Calculated properties

| formula | space group | system | theory | remark | result | measured |
|---|---|---|---|---|---|---|
| tetragonal MnO6RhSn | P42nm, no. 102 | - | PBEsol+U | - | longitudinal e_max 0.07 C/m2; maximum d33 over all directions 0.3 pC/N; largest shear piezoelectric modulus d 0.5 pC/N; magnitude of the piezoelectric charge constant under hydrostatic pressure 0.3 pC/N; piezoelectric voltage constant g33 maximized over crystal orientation 1.4 mV m/N; max. thickness-mode k² 0.0 % | - |
| CsCl-type AgYb | - | (1 1 1) facet, terminated by Ag over Yb and, on the other side, terminated by Yb over Ag | r2SCAN | - | average surface energy of the two slab faces 0.90 J/m^2; mean tensile surface stress τ (in-plane average) 0.6 N/m | - |
| inverse trirutile Mn2O6Te | P42/mnm, no. 136 | - | r²SCAN+U | - | magnitude of ms(Mn) with SOC 3.42 Bohr magnetons | - |
| orthorhombic PbSc2Te4 | Cmcm, no. 63 | - | r²SCAN+rVV10 | - | formation energy -1.13 eV atom⁻¹ | - |
| BaUS3 | Pnma | - | r²SCAN+rVV10 | - | crystal binding energy relative to isolated atoms 5.60 eV atom⁻¹; mass per unit volume 5.58 g/cm³ | density = 5.6 g/cm³ (GdFeO3 type, X-ray density, X-ray powder diffraction) |
| tetragonal CsFI | I4/mmm, no. 139 | - | SG4 | - | lowest optical phonon frequency at Γ (imaginary shown as negative) 33.22 cm⁻¹ | - |
| monoclinic MgRh2Y2 | C2/c, no. 15 | - | r2SCAN | - | ωp 2.84 eV; rms electron group velocity at EF 3.60 ×10⁵ m/s; ρ0λ product 23.3 ×10⁻¹⁶ Ω m²; min. plasma freq. 2.69 eV; maximum plasma frequency 3.01 eV; ρλ product along the best axis 20.6 ×10⁻¹⁶ Ω m² | - |
| trigonal Br6CsDyMn | P312, no. 149 | - | r²SCAN+U+rVV10 shifted to the HSE06 gap | - | n⊥c (λ = 589 nm) 1.78; nc(589 nm) 1.77 | - |
| I-42d CuInTe2(110) on I-42d CuGaTe2(110) | - | - | r²SCAN+rVV10 | - | work of separation 0.98 J/m^2; shortest interatomic distance across the interface 2.55 Å; interface dipole energy -0.03 eV | - |
| hexagonal Ag2Al3Y | P6/mmm, no. 191 | - | r2SCAN | - | Ag–Al nearest-neighbor distance 2.68 Å; Y–Ag nearest-neighbor distance 3.15 Å | - |
| tetragonal praseodymium oxybromide | P4/nmm, no. 129 | - | r²SCAN+rVV10 | - | Pr RMS displacement per axis at 298 K 0.078 Å; O RMS displacement per axis at 298 K 0.085 Å; Br RMS displacement per axis at 298 K 0.103 Å | - |
| monoclinic Rb2ScTbTe4 | P2/m, no. 10 | vacancy on the Tb sublattice (V_Tb) | r²SCAN+rVV10 with HSE06 band edges | further charges may be stable | luminescence band width at 300 K for capture of an electron by the defect with charge -2 0.30 eV | - |
| monoclinic AgMgPd3 | C2/c, no. 15 | - | r2SCAN | - | C46 -19.3 GPa | - |
| orthorhombic Au3La2Sb | Pmm2, no. 25 | - | r2SCAN | - | ⟨ε2^inter⟩ (800–2500 nm) 24 | - |
| Sr2Cu3O5 | Immm | - | HSE06 | - | ε∞ 4.98; index of refraction 2.23; linear birefringence 0.344; sub-gap reflectivity R 0.145; clamped-ion polarisability 16.8 Å³ per formula unit | - |
| Ba2InO3Br | P4/nmm | electrons | HSE06 + spin-orbit coupling | - | (S²σ/τ)_max at T = 300 K 2.6 ×10¹⁰ W/(m K² s); (S²σ/τ)_max at T = 600 K 7.5 ×10¹⁰ W/(m K² s); (S²σ/τ)_max at T = 900 K 15 ×10¹⁰ W/(m K² s) | - |
| orthorhombic Ag3HfNaS4 | Imm2, no. 44 | - | PET-MAD-S 1.6 (machine-learned potential) | - | average volume per atom 26.6 A^3/atom | - |
| rhombohedral Ta3WZr2 | R-3m, no. 166 | - | r2SCAN | - | Ta quadrupolar coupling constant CQ (absolute value) 631 MHz; highest pure quadrupole resonance frequency of tantalum 133 MHz; electric field gradient Vzz at W 18.5 ×10²¹ V/m²; η of the EFG at W 0.00 | - |
| LuBi3O4Cl4 | Amm2 | - | r²SCAN+rVV10 | - | electron effective mass m* 0.36 m0 | - |
| stannite-type CuGaSe4Zn2 | - | - | r2SCAN | - | Cu c-axis RMS displacement at 298 K 0.127 Å; root-mean-square displacement of copper perpendicular to the c axis at 298 K 0.125 Å; Zn c-axis RMS displacement at 298 K 0.111 Å; root-mean-square displacement of zinc perpendicular to the c axis at 298 K 0.111 Å; Ga c-axis RMS displacement at 298 K 0.095 Å; root-mean-square displacement of gallium perpendicular to the c axis at 298 K 0.098 Å | - |
| cubic Hf2IrOs | Fm-3m, no. 225 | (1 1 1) facet | r²SCAN+rVV10 | - | work function Φ 3.89 eV | - |
| Pd4Sb | I4/m | - | r2SCAN | - | density of electronic states at εF 0.46 per eV per atom | - |
| monoclinic zirconia | - | interstitial O (O_i) | HSE06 | - | metastable (2+/+) CTL above the VBM 1.00 eV; metastable (2+/+) CTL below the CBM 4.21 eV; metastable (+/0) CTL above the VBM 0.95 eV; metastable donor ionization energy (+/0) 4.26 eV; metastable acceptor ionization energy (0/−) 2.93 eV; metastable (0/−) CTL below the CBM 2.28 eV | - |
| orthorhombic Ba3O7Re2 | Cmcm, no. 63 | - | HSE06 | - | max. atomic moment 1.33 Bohr magnetons; saturation magnetic polarisation Js 0.00 T | - |
| Sr0.5Ca0.5TiO3/CaTiO3 on SrTiO3(001) | - | - | a dielectric-dependent hybrid + spin-orbit coupling | this method failed a lab check: barrier for electrons | conduction band step from the first layer to the second layer 0.034 eV | - |
| tetragonal ordered Hg0.25Cd0.75Te | I-42m, no. 121 | vacancy on the Cd sublattice (V_Cd), 2b (0, 0, 0.5) | r²SCAN+rVV10 with HSE06 band edges | further charges may be stable | (2+/0) CTL above the VBM 0.07 eV; (2+/0) CTL below the CBM 1.07 eV; (0/2−) CTL above the VBM 0.38 eV; (0/2−) CTL below the CBM 0.76 eV | - |
| orthorhombic AgCsMgS2 | Cmme, no. 67 | neutral S antisite on the Ag site (S_Ag), 30-atom supercell, referenced to the pure elements | MACE-MPA-0 (machine-learned potential) | - | energy of formation 0.35 eV | - |
| PtIn2(110) on a SrSe(100) substrate | - | - | r²SCAN+rVV10 | this method failed a lab check: work of separation | work of separation 0.729 J/m^2 | - |
| rhombohedral Ba2Pd9Sr | R-3m, no. 166 | - | r2SCAN | - | shear modulus μ 31.1 GPa; elastic modulus 84.3 GPa; Poisson ratio (ν) 0.35; mass per unit volume 9.11 g/cm³; bulk modulus of elasticity 95.7 GPa; AU 0.32 | - |
| hexagonal Cr3RbS3 | P63/m, no. 176 | - | HSE06 | - | calculated smallest direct band-gap energy Eg,dir 1.87 eV | - |
| orthorhombic C4KLaN8Si | P21212, no. 18 | - | DD-RSH-CAM with spin-orbit coupling | - | calculated band gap Eg 7.01 eV | - |
| monoclinic GaI4In2Li | P2/m, no. 10 | - | r²SCAN+rVV10 | - | density of states effective mass for electrons 0.38 m0; Nc at 300 K 6e+18 cm^-3; energy separation to the next conduction band 0.01 eV; hole mass 0.25 m0; hole density-of-states effective mass 0.24 m0; VB effective density of states at 300 K 2.9e+18 cm^-3 | - |